First-principles data

Q: What does r²SCAN+rVV10 give for Al3 Cu1 Ru2 in Cmmm?
A: The unit cell volume is 156.3 Å³, the number of formula units Z is 2 and the volume per atom is 13.02 Å³.

Q: What does HSE06 give for Ga3Al3P2Sb4 in P3m1?
A: The cell volume (Z = 1) is 314.6 Å³.

Task: estimate the OFR2 result for F6 K2 Ru1 Ti1 in Fm-3m (remark: doubtful).
Answer: cell volume V 616.6 Å³ and number of atoms in the cell 40

Q: What does SevenNet-0 (machine-learned potential) give for SbO2F in P42/mmc?
A: The unit-cell volume (8 atoms) is 121.0 Å³.

Q: What does rev-vdW-DF2 give for Ag1 B1 O2 in C2/m?
A: The volume of the unit cell (Z = 4) is 198.3 Å³.

Task: estimate the MS2 result for Ir1 Si1 in P4/nmm.
Answer: volume of the unit cell 54.64 Å³, number of formula units Z 2 and volume per atom 13.66 Å³

Task: estimate the r²SCAN+U result for Sr4MnSnO8 in P4/mmm.
Answer: unit-cell volume (14 atoms) 194.3 Å³ and volume per atom 13.88 Å³

Task: estimate the N12 result for B1 Ca1 Ir1 in P-6m2.
Answer: unit cell volume 49.01 Å³ and number of atoms in the cell 3

Task: estimate the BEEF-vdW result for VRuTe3 in R-3.
Answer: conventional cell volume (hexagonal axes) 723.2 Å³ and number of formula units Z 6

Q: What does PET-OMat-S (machine-learned potential) give for P1 Sb1 Sn1 Sr2 in P2₁/m?
A: The cell volume V is 342.1 Å³ and the number of formula units Z is 2.

Q: What does HSE06 give for Ag1 Au1 Zn2 Zr2 in P-6m2?
A: The unit cell volume (6 atoms) is 107.0 Å³.

Task: estimate the MACE-MPA-0 (machine-learned potential) result for FeCoPt6 in Fm-3m.
Answer: unit cell volume (Z = 4) 474.4 Å³

Task: estimate the r²SCAN+D3(BJ) result for As1 Ga3 P1 Sb1 in Imm2.
Answer: conventional cell volume (12 atoms) 281.2 Å³

Task: estimate the BLYP result for C3 O2 Ti6 in C2/m.
Answer: cell volume 249.4 Å³ and number of formula units Z 2

Q: What does PET-OMAD-S (machine-learned potential) give for Ga1 Mg1 N1 in P4/nmm?
A: The cell volume is 75.02 Å³, the number of formula units Z is 2 and the volume per atom is 12.50 Å³.

Task: estimate the MACE-MPA-0 (machine-learned potential) result for Cd2 Mg3 Te6 Zn1 in P1.
Answer: unit cell volume 413.2 Å³, number of atoms in the cell 12 and volume per atom 34.43 Å³